{"compound": "NaLaCoWO6", "space_group": "P21", "method": "r²SCAN+U", "hole effective mass along a direction 7° from [10−1] [m_e]": 3.6, "hole mass along the b-axis [m_e]": 7.7, "hole effective mass along a direction 27° from [101] [m_e]": 23}
{"compound": "Ti4IrRh3As4", "space_group": "P-43m", "system": "on the lattice of Hf4IrRh3As4", "method": "LDA", "electron effective mass m* [m_e]": 0.64}
{"compound": "LaB6", "space_group": "Pm-3m", "experiment": "bulk modulus 173 GPa (CaB6 type)", "method": "PET-MAD, Reuss's bound at 300 K, on a structure that the potential relaxed and DFT didn't", "bulk modulus K [GPa]": 131}
{"compound": "Sr6Sc2Al4O15", "space_group": "C2", "system": "Al antisite on the Sc site (Al_Sc)", "method": "r²SCAN with HSE06 band edges", "remark": "further charges may be stable", "FWHM at room temperature of the luminescence from electron capture by a centre of charge +1 [eV]": 0.74}
{"compound": "AuSbAs2", "space_group": "C2/m", "method": "r2SCAN", "stiffness coefficient c46 [GPa]": -4.2}
{"compound": "Fm-3m PbS(111) on Pnma GeS(100)", "method": "r²SCAN+rVV10", "work of separation per unit area [J/m²]": 0.312, "smallest cross-interface atomic separation [Å]": 3.37, "interfacial dipole shift [eV]": 0.0915}
{"compound": "SrCa2I6", "space_group": "C2/m", "method": "r²SCAN+rVV10", "absolute value of eQV_zz/h at the calcium nucleus [MHz]": 0.312, "highest ν_NQR(Ca) [MHz]": 0.067}
{"compound": "BaSn4Sb2", "space_group": "R-3m", "method": "r²SCAN+rVV10", "Ba 5d partial density of states at the Fermi level per eV per Ba atom": 0.29, "Sn 5s partial density of states at the Fermi level per eV per Sn atom": 0.064, "Sn 5p partial density of states at the Fermi level per eV per Sn atom": 0.35, "Sb 5s partial density of states at the Fermi level per eV per Sb atom": 0.026, "Sb 5p partial density of states at the Fermi level per eV per Sb atom": 0.17}
{"compound": "W3Pt11", "space_group": "Amm2", "method": "r2SCAN", "closest Pt–Pt contact distance [Å]": 2.71, "distance between the nearest tungsten and platinum atoms [Å]": 2.72}
{"compound": "InNbOCl4", "space_group": "C2", "method": "r²SCAN+rVV10", "O 2p orbital occupancy per atom": 4.7, "DOS-weighted average of E − E_VBM over occupied O 2p states [eV]": -4.03, "Cl 3p orbital occupancy per atom": 5.3, "DOS-weighted average of E − E_VBM over occupied Cl 3p states [eV]": -2.87}
{"compound": "MnGeF6", "space_group": "P21/c", "method": "r²SCAN+U", "TCW [K]": -13}
{"compound": "defect chalcopyrite CdAl2Se4", "space_group": "I-4", "method": "r²SCAN+rVV10 and r²SCAN", "maximum longitudinal piezoelectric modulus e [C/m2]": 0.25, "highest longitudinal piezoelectric charge constant d [pC/N]": 4.2, "largest shear component of the piezoelectric strain tensor [pC/N]": 8.3, "unsigned hydrostatic piezo coefficient dh [pC/N]": 0.0, "maximum g33 over all directions [mV m/N]": 55.3, "maximum k_t² [%]": 1.0}
{"compound": "K2TeCl5", "space_group": "Cmcm", "method": "r²SCAN+rVV10", "Te 5s partial density of states at the Fermi level per eV per Te atom": 0.005, "Te 5p partial density of states at the Fermi level per eV per Te atom": 0.35, "Cl 3p partial density of states at the Fermi level per eV per Cl atom": 0.045}
{"compound": "Li4RuH6", "space_group": "R-3c", "system": "at 300 K", "method": "r2SCAN", "κL [W m⁻¹ K⁻¹]": 3.5, "isotopically pure lattice thermal conductivity [W m⁻¹ K⁻¹]": 3.5, "lattice thermal conductivity at a grain size of 100 nm [W m⁻¹ K⁻¹]": 3.0, "lattice thermal diffusivity [mm²/s]": 1.3, "volumetric heat capacity at constant volume [MJ/(m³ K)]": 2.62}
{"compound": "(100) AgCo2NiF8 surface", "space_group": "Cmmm", "system": "9.9-Å-thick slab", "method": "r2SCAN", "remark": "not the ground state", "mean NN distance [Å]": 1.971, "film thickness (nucleus to nucleus) [Å]": 9.213, "smallest interatomic separation [Å]": 1.878}
{"compound": "Cs2Ag2SiC3", "space_group": "Pmm2", "method": "r2SCAN", "electron effective mass m* [m_e]": 0.58}
{"compound": "MgHgSi2P4", "space_group": "I-4", "method": "r2SCAN", "crystallographic density Dx [g cm⁻³]": 4.01, "energy relative to the most stable decomposition products [meV/atom]": -5, "cohesive energy per atom [eV/atom]": 3.46}
{"compound": "Cd4ZnSe2Te3", "space_group": "R3m", "system": "cell parameters taken from Hg4ZnSe2Te3", "method": "HSE03", "calculated lowest direct bandgap [eV]": 0.775}
{"compound": "AuInS2", "space_group": "P42/m", "system": "+0.5% biaxial strain parallel to (001)", "method": "PBEsol", "remark": "doubtful: it relaxed to a cell whose proportions differ from the given one's by over 8%", "electron effective mass m* [m_e]": 0.91}
{"compound": "Bi2MgO6", "space_group": "P42/mnm", "method": "r2SCAN", "modulus of hydrostatic compression [GPa]": 139}
{"compound": "9R-BaSiO3", "system": "H interstitial defect (H_i)", "method": "r²SCAN with HSE06 band edges", "transition level (1+/1−) above Ev [eV]": 3.17, "transition level (1+/1−) below Ec [eV]": 2.14}
{"compound": "ScPt2Si3", "space_group": "C2/m", "method": "r2SCAN", "average Bader charge of Sc [e]": 1.67, "average Bader charge of Pt [e]": -1.93, "average Bader charge of Si [e]": 0.73}
{"compound": "NiZnGa", "space_group": "Pmmm", "method": "r2SCAN", "real permittivity ε′ at 633 nm": -3.7, "dielectric loss factor ε″ at 633 nm wavelength": 9.0}
{"compound": "HfMoN2", "space_group": "Pnma", "method": "r2SCAN", "400–700 nm absorption cross section per volume of a sphere in water in the small-particle limit [μm²/μm³]": 8.8, "700–1350 nm absorption cross section per volume of a sphere in water in the small-particle limit [μm²/μm³]": 5.8}